C26H39Cl2N2O4Y [C2]
functional: r2SCAN+rVV10 shifted to the HSE06 gap
onset of direct absorption at 1 per μm: 4.45 eV
theoretical onset above band gap: 0.41 eV
onset of direct absorption at 10 per μm: 4.51 eV
direct absorption at 589 nm: 0.00 per μm
efficiency of an ideal solar cell 0.5 μm thick by direct absorption: 0.0 %